DFT results

Co8B3C in P422 by HISS (remark: doubtful: the cell isn't fully relaxed) -> volume of the unit cell (Z = 1) 111.1 Å³
WMoB2 in Amm2 by r2SCAN -> volume of the unit cell 82.56 Å³, number of formula units Z 2
As4 Ga3 In1 in #221 by GFN1-xTB (tight binding) -> volume of the unit cell (8 atoms) 152.4 Å³
Si in Ia-3 by PBE -> volume of the unit cell 295.0 Å³, number of atoms in the cell 16
Al1 Cl8 Cu2 Sc1 in #5 by r2SCAN -> volume of the unit cell 621.5 Å³, number of atoms in the cell 24
C49 hafnium disilicide by PBEsol -> volume of the unit cell (Z = 4) 190.4 Å³
Mo6 N9 Sc2 in #193 by r2SCAN -> volume of the unit cell (Z = 2) 357.7 Å³
germanium dioxide in #63 by HSE06 -> volume of the unit cell 246.2 Å³, number of atoms in the cell 24, volume per atom 10.26 Å³